First-principles data

Within r2SCAN+rVV10, VSbF8 in C2 is found to have a density of 3.89 g/cm³, an energy above competing phases of 45 meV/atom and a cohesive energy of 4.26 eV/atom.

Within DFT-r2SCAN, Sc4GeTe3 in Cmmm is found to have a density of 5.39 g/cm³, an energy above competing phases of 15 meV/atom, a cohesive energy of 4.62 eV/atom and a states at Fermi level of 0.49 per eV per atom.

amorphous Ge8S83Se9 was studied in r2SCAN+rVV10 (remark: a learned potential made the glass), where its density equals 2.40 g/cm³.

Within r2SCAN+U, Ti2MnO5 in Cmcm is found to have a density of 4.04 g/cm³.

Within DFT-r2SCAN, amorphous Fe61Co19Zr14B6 (remark: a learned potential made the glass) is found to have a density of 7.56 g/cm³.

WTaSi2As2 in P4mm was studied in DFT-r2SCAN, where its density equals 10.05 g/cm³, its mean distance to the nearest neighbour equals 2.588 Å, its lattice constant a equals 3.493 Å, its lattice constant c equals 7.727 Å and its mean distance from the W site to its 9 nearest neighbours equals 2.650 Å.

Within r2SCAN+rVV10, CsBa20O20 in P1 is found to have a density of 5.94 g/cm³, an energy above competing phases of 39 meV/atom and a cohesive energy of 5.22 eV/atom.

Bi6PbO12 in P1 was studied in DFT-r2SCAN, where its density equals 9.39 g/cm³, its energy above competing phases equals 41 meV/atom and its cohesive energy equals 3.81 eV/atom.

Sn4Pd2Rh in R-3m was studied in DFT-r2SCAN, where its density equals 8.99 g/cm³, its energy above competing phases equals 61 meV/atom, its cohesive energy equals 4.21 eV/atom and its states at Fermi level equals 0.34 per eV per atom.

Within DFT-r2SCAN, ZnCo5Mn4 in P4/mmm is found to have a density of 8.37 g/cm³, an energy above competing phases of 97 meV/atom, a cohesive energy of 3.87 eV/atom and a states at Fermi level of 0.76 per eV per atom.

Within r2SCAN+U+rVV10, SnCr2O5 in C2/c is found to have a density of 6.02 g/cm³ and an energy above competing phases of 35 meV/atom.

Within r2SCAN+rVV10, amorphous Al–Nb–Mg–Hf–O (13.7 at.% Al, 10.8 at.% Nb, 6.5 at.% Mg, 5 at.% Hf and 64 at.% O) (remark: a learned potential made the glass) is found to have a density of 4.69 g/cm³.

GaHg5Mn2 in Pbam was studied in DFT-PBEsol (remark: not the ground state), where its density equals 12.53 g/cm³, its mean distance to the nearest neighbour equals 2.712 Å, its lattice constant a equals 5.529 Å, its lattice constant b equals 13.18 Å, its lattice constant c equals 4.300 Å and its mean distance from the Hg site to its 12 nearest neighbours equals 3.133 Å.

Within DFT-r2SCAN, TaNbCu2Al2 in Amm2 is found to have a density of 8.74 g/cm³, an energy above competing phases of 0 meV/atom, a cohesive energy of 5.24 eV/atom and a states at Fermi level of 0.39 per eV per atom.

AlCuLi4Si2 in P-4m2 was studied in DFT-r2SCAN, where its density equals 2.72 g/cm³, its cohesive energy equals 3.17 eV/atom and its states at Fermi level equals 0.008 per eV per atom.

Measurements on ZrTe5 (Cmcm) find a density of 6.102 g/cm³ (X-ray lattice constants). Within r2SCAN+D4, ZrTe5 in Cmcm is found to have a density of 5.87 g/cm³, an energy above competing phases of -25 meV/atom and a states at Fermi level of 0.02 per eV per atom.